Computed values

Formula  Space group  Functional  Result
Tl2TiO3  Pnma  r2SCAN  molar heat capacity at constant volume at 50 K 49.2 J/(mol K); molar heat capacity at constant volume at 100 K 76.2 J/(mol K); molar heat capacity at constant volume at 200 K 108.6 J/(mol K); molar heat capacity at constant volume at 298 K 124.8 J/(mol K); molar heat capacity at constant volume at 600 K 141.6 J/(mol K); molar heat capacity at constant volume at 1000 K 146.4 J/(mol K)
SrSb3Te6  P21/m  r²SCAN+rVV10  E_above_hull 65 meV per atom; crystal binding energy relative to isolated atoms 2.97 eV atom⁻¹; N(EF) 0.36 per eV per atom; band-structure Sommerfeld coefficient γ_band 8.6 mJ/(mol K²); calculated density 5.90 g/cm³; formation energy with SOC -0.434 eV atom⁻¹